Computed values

Formula, Symmetry, System, experiment, Theory, Remark, Result
monoclinic HfO2, P21/c, F on O's site next to a vacancy of Hf, -, DFT (r2SCAN), the host may rearrange around F_O–v_Hf(+2); a lower state of F_O–v_Hf(+2) may be missing; v_Hf(+1) can rearrange into a lower defect; the host may rearrange around v_Hf(+1); a lower state of v_Hf(+1) may be missing, "binding energy (F_O• + v_Hf• ⇌ (F_O–v_Hf)••, isolated defects minus complex) 0.24 eV"
YZrIr, P-62m, -, -, DFT (r2SCAN), -, average interband contribution to Im(ε) in the 800–2500 nm range 27
ZnFeF4, Cmmm, -, -, r2SCAN+U, -, "RMS atomic displacement (F, a axis, 298 K) 0.113 Å; rms displacement of F along the b axis at 298 K 0.122 Å; r.m.s. amplitude of thermal vibration of F along the c-axis at T = 298 K 0.096 Å"
ZrW2N3, R32, -, -, DFT (r2SCAN), -, crystallographic density Dx 12.88 g cm⁻³; mean nearest-neighbour distance 2.205 Å; cell parameter a 5.092 Å; cell length c 17.25 Å; mean bond length between the Zr site and its 6 nearest neighbours 2.260 Å
YSc2Sn, P4/mmm, -, -, DFT (r2SCAN), -, wavelength of the dip in R(λ) 400 nm; reflectance at the local minimum of the reflection spectrum 36 %
rock-salt thulium arsenide, -, -, formation enthalpy -1.58 eV/atom (NaCl structure), revPBE, -, heat of formation -1.46 eV atom⁻¹
In2GaPSb2, P3m1, -, -, DFT (r2SCAN), -, crystallographic density Dx 5.321 g cm⁻³; mean nearest-neighbour distance 2.641 Å; cell parameter a 4.382 Å; cell length c 21.54 Å; mean bond length between the P site and its 4 nearest neighbours 2.620 Å
K2AgTaSe4, Fddd, -, -, r2SCAN+rVV10, -, hull distance 0.0 meV/atom; cohesive energy of the solid 4.07 eV atom⁻¹; crystallographic density Dx 4.76 g cm⁻³; spin-orbit-corrected formation energy per atom -1.052 eV atom⁻¹